DFT results

Compound, Space group, System, Theory, Remark, Result
Sc-Pd-Sn compound ScPdSn2, "I4/mmm, No. 139", -, r2SCAN, -, resistivity times mean free path along worst axis 17.1 ×10⁻¹⁶ Ω m²
F-43m ZnS (110) with a Fm-3m ThSe (100) overlayer, -, -, r2SCAN+rVV10, this method failed a lab check: work of separation, work of separation 0.637 J/m²
junction between GaAsP (P content 75%) and InAlP (In content 25%) on AlAs0.4375P0.5625(001), -, -, HSE06+SOC, -, electron barrier from the first layer into the second -0.312 eV; hole barrier from the first layer into the second 0.581 eV; theoretical first layer's gap 1.932 eV; theoretical second layer's gap 2.200 eV
vacancy-ordered double perovskite Rb2PdCl6, -, -, r2SCAN+rVV10, -, energy above hull 0.0 meV/atom; cohesive energy 3.05 eV/atom; density 3.47 g/cm³
LaAg5F8 (lanthanum silver fluoride), "I-4m2, No. 119", "substitutional Cu on the Ag site (site 2 of 2), 1 in 10", vdW-DF2, -, theoretical widest gap near the Fermi level 0.596 eV; theoretical gap between filled and empty levels 0.596 eV
Ge3F8, "P2_1/c, No. 14", "missing F atom, site 4e at 0.33 0.19 0.04", r2SCAN+rVV10 with HSE06 band edges, -, zero phonon line (hole capture at charge 0) 3.27 eV; relaxation energy (hole capture at charge 0) 2.59 eV; mean phonon energy (hole capture at charge 0) 40 meV; lower bound on the Huang Rhys factor (hole capture at charge 0) 65.3; classical barrier to nonradiative capture (hole capture at charge 0) 0.04 eV
R-3c TeO3 (10-11) with a Pnma Cs2S (001) overlayer, -, -, r2SCAN+rVV10, -, work of separation 2.17 J/m²; shortest distance across 1.52 Å; interface dipole -3.08 eV
C15H10ClNO, P-1, -, r2SCAN+rVV10, -, energy above hull 298 meV/atom; cohesive energy 5.30 eV/atom; density 1.52 g/cm³
AgInTe2 (silver indium telluride), "P-4m2, No. 115", -, r2SCAN+SOC, "The undoped crystal's own electrons and holes change the coefficient by 10 μV/K or more up to 10¹⁸ per cm³ at 300 K, up to 10¹⁹ at 600 K and up to 10²⁰ at 900 K, and the second set's often at heavier doping and lower temperature too. Those values, of which some even have their sign reversed, hang on the gap, and on giving electrons and holes the same relaxation time. r2SCAN usually makes a gap too narrow. HSE06 gives these bands a gap of 0.45 eV", undoped conductivity over relaxation time (300 K) 0.076 ×10¹⁸ per Ω m s; undoped conductivity over relaxation time (600 K) 0.53 ×10¹⁸ per Ω m s; undoped conductivity over relaxation time (900 K) 1.4 ×10¹⁸ per Ω m s
V6O5F19, "Cm, No. 8", -, r2SCAN+U+rVV10 and HSE06, signs depend on the cell's orientation, piezoelectric stress coefficient (e31) 1.65 C/m²; piezoelectric stress coefficient (e32) 0.03 C/m²; piezoelectric stress coefficient (e33) 1.40 C/m²; piezoelectric stress coefficient (e35) 0.61 C/m²
V-W-Al compound VWAl, "Cmcm, No. 63", -, r2SCAN, -, states at the Fermi level 0.37 per eV per atom
Hg2As3Br, C2/c, at 300 K, r2SCAN+rVV10, -, frequency below which heat is carried (50%) 26 cm-1; frequency below which heat is carried (90%) 166 cm-1
Na3LaSc2Te6 (sodium lanthanum scandium telluride), "C2/m, No. 12", -, r2SCAN+rVV10, -, energy above hull 17 meV/atom; cohesive energy 4.06 eV/atom; density 4.84 g/cm³; formation energy with spin-orbit coupling -1.463 eV/atom
NiSc2SnO6 (nickel scandium tin oxide), "R3, No. 146", -, r2SCAN+U, -, mean spins with what they induce (Ni) 2 μB
RbLiTeI6, "P312, No. 149", -, r2SCAN+rVV10, -, field gradient's asymmetry (Te) 0.00; field gradient Vzz (I) 61.4 ×10²¹ V/m²; field gradient's asymmetry (I) 0.15; quadrupole coupling size (I) 1022 MHz; highest NQR line (I) 305 MHz
Ti-Co-Cu-In compound TiCoCuIn, "F-43m, No. 216", -, r2SCAN, -, states at the Fermi level 0.44 per eV per atom
AgMnF6 (silver manganese fluoride), "P-1, No. 2", -, r2SCAN+U, -, field gradient Vzz (Ag) -23.8 ×10²¹ V/m²; field gradient's asymmetry (Ag) 0.13; field gradient Vzz (Mn) -5.68 ×10²¹ V/m²; field gradient's asymmetry (Mn) 0.05; quadrupole coupling size (Mn) 45.4 MHz; highest NQR line (Mn) 13.6 MHz
BiZr4N2S, "P-6m2, No. 187", -, r2SCAN, -, interband ε2 (3 eV) 12; interband ε2 (5 eV) 8.0
Na2GeCl4, "Cmmm, No. 65", -, HSE06, -, theoretical band gap 4.01 eV
Ca2PbCoCl8 (calcium lead cobalt chloride), "P2/m, No. 10", -, r2SCAN+U+rVV10, -, "sizes of spin moments (with spin-orbit coupling, Co) 2.70 μB"
Mg4In2N, I41/amd, "(001) surface, ending in In over Mg", r2SCAN, -, tensile surface stress averaged over directions 1.7 N/m
TaWSi2C4, P3m1, -, PET-OMAD-S (machine-learned potential), -, lowest optical phonon at the zone centre (negative if imaginary) 44.13 cm⁻¹
P-42m AgIn5Se8 (001) with a Pm-3m YPt3 (100) overlayer, -, -, r2SCAN+rVV10, -, shortest distance across 2.41 Å; interface dipole -1.50 eV
La-Ag-Zn compound La3AgZn8, "R3m, No. 160", -, r2SCAN, -, elastic constant (C11) 80.7 GPa; elastic constant (C12) 52.0 GPa; elastic constant (C13) 54.7 GPa; elastic constant (C33) 77.1 GPa; elastic constant (C44) 12.0 GPa; elastic constant (C14) -5.6 GPa
Ti3InN (titanium indium nitride), "C2/m, No. 12", "substitutional Si on the In site, 1 in 6", HSE06, -, density of states within about 0.4 eV of the Fermi level 0.417 states/eV per atom
NdYNBr3, "C2/m, No. 12", -, r2SCAN+rVV10, -, electron mass (along b) 0.90 m_e; electron mass (at 10° from a) 1.4 m_e; electron mass (at 10° from the normal to the ab plane) 4.2 m_e
In3SnTe4, I4/mmm, -, r2SCAN+rVV10, -, "electrons per atom (filled shells, In 5s) 1.5; band centre from the Fermi level (filled shells, In 5s) -4.75 eV; electrons per atom (filled shells, In 5p) 1.6; electrons per atom (filled shells, Sn 5s) 1.8; band centre from the Fermi level (filled shells, Sn 5s) -6.41 eV; electrons per atom (filled shells, Sn 5p) 2.0"
Sc-Ag compound ScAg3, "Pmmn, No. 59", -, r2SCAN, -, absorption of a small sphere in water (400 to 700 nm) 25 μm²/μm³; absorption of a small sphere in water (700 to 1350 nm) 6.3 μm²/μm³
ZrSeTe, "Cm, No. 8", -, r2SCAN+D3(BJ), -, density 5.787 g/cm³; mean distance to the nearest neighbour 2.753 Å; lattice constant a 13.05 Å; lattice constant b 7.778 Å; lattice constant c 9.301 Å; β of the conventional cell 133.6 °
Zr3WN6 (zirconium tungsten nitride), "Cmc2_1, No. 36", -, HSE06, -, volume 12.4 Å³ per atom
Hf3ZrSb2As2, P-3m1, P-3m1 order with 5% unlike pairs, optPBE-vdW, doubtful: it includes the strain energy of another functional's geometry, formation energy -0.81 eV per atom
BeGeAsP, Cc, -, r2SCAN, -, energy above hull 3 meV/atom; cohesive energy 3.77 eV/atom; density 4.19 g/cm³